Computed values

Formula  Symmetry  Theory  Result
LiSr3In2  P-3m1  r2SCAN meta-GGA  resistivity times mean free path along worst axis 42.7 ×10⁻¹⁶ Ω m²; spin polarisation of current -15 %
As3 Bi1 Pt4 Sr2  P4̄m2, no. 115  r2SCAN meta-GGA  resistivity times mean free path along worst axis 39.1 ×10⁻¹⁶ Ω m²
KCuMnSe2S  Cmcm  r2SCAN meta-GGA  resistivity times mean free path along worst axis 109 ×10⁻¹⁶ Ω m²; spin polarisation of current 69 %
Cr1 Ga4 V4  I4/mmm, no. 139  r2SCAN meta-GGA  resistivity times mean free path along worst axis 33.7 ×10⁻¹⁶ Ω m²
Al8 Ni3 Y3  C2/m, no. 12  r2SCAN meta-GGA  resistivity times mean free path along worst axis 34.1 ×10⁻¹⁶ Ω m²
Co1 Sc8 Sn2  Immm, no. 71  r2SCAN meta-GGA  resistivity times mean free path along worst axis 31.0 ×10⁻¹⁶ Ω m²; spin polarisation of current -5 %
Rh2IrPt2  Immm  r2SCAN meta-GGA  resistivity times mean free path along worst axis 5.48 ×10⁻¹⁶ Ω m²
Ca1 Ge1 Pt1  Imm2, no. 44  r2SCAN meta-GGA  resistivity times mean free path along worst axis 66.8 ×10⁻¹⁶ Ω m²
FeCo6Ga  P-6m2  r2SCAN meta-GGA  resistivity times mean free path along worst axis 10.4 ×10⁻¹⁶ Ω m²; spin polarisation of current 73 %
Au3 In4 Sr1  P4/mmm, no. 123  r2SCAN meta-GGA  resistivity times mean free path along worst axis 23.1 ×10⁻¹⁶ Ω m²
Ge1 La1 Ti1  I4/mmm, no. 139  r2SCAN meta-GGA  resistivity times mean free path along worst axis 106 ×10⁻¹⁶ Ω m²; spin polarisation of current 62 %
silver antimony selenide  I4₁/amd, no. 141  r2SCAN meta-GGA  resistivity times mean free path along worst axis 397 ×10⁻¹⁶ Ω m²